DFT results

[r²SCAN+rVV10] Tl5Te2Br (space group I4/mcm): band center ε_5p − E_VBM of occupied Te states = -2.19 eV, electron occupation of the 4p subshell per bromine atom = 5.3, band center ε_4p − E_VBM of occupied Br states = -3.18 eV
[r²SCAN+rVV10] Cs2HgSe2 (space group Pbam), at 300 K: grain-interior phonon thermal conductivity parallel to a at 100 nm grain size = 0.43 W m-1 K-1, b-axis κph within one 100 nm crystallite = 0.40 W m-1 K-1, lattice contribution to the thermal conductivity along c within one grain of size 100 nm = 0.44 W m-1 K-1
[DFT-r2SCAN] NdCuAl (space group P-62m): C11 = 107 GPa, C12 = 49.7 GPa, C13 = 64.8 GPa, C33 = 119 GPa, C44 = 51.2 GPa
[HSE06+D3(BJ)] RuSe2 (space group C2/m, #12), [001], [010] shear strain component = +1.2%: energy relative to the unstrained structure = 0.689 meV atom⁻¹, tangential stress = 1.010 GPa
[MACE-MPA-0 (machine-learned potential)] MgAg2SiTe4 (space group I-42m), -2% biaxial strain in the (100) plane (remark: without LO-TO splitting): highest phonon wavenumber at q = 0 (without LO–TO splitting) = 318 cm^-1
[r²SCAN+rVV10] As0.2Sb0.38Te0.42 glass (remark: a learned potential made the glass): mass per unit volume = 5.784 g/cm³, elastic modulus (E) = 22.680 GPa, average coordination number = 2.737, bond length averaged over all bonds = 2.804 angstrom, E_form = 0.052 eV/atom
[r²SCAN+U+rVV10] CrO(AsO4) (space group P2_1/c, #14): B/G ratio = 1.29, longitudinal sound velocity = 5.84 km/s, shear sound velocity = 3.60 km/s, Debye velocity = 3.97 km/s, θD = 530 K, minimum lattice thermal conductivity κ_min = 1.5 W m-1 K-1
[r²SCAN+rVV10] NbVS5 (space group P2_1/m, #11): bulk modulus B0 = 40 GPa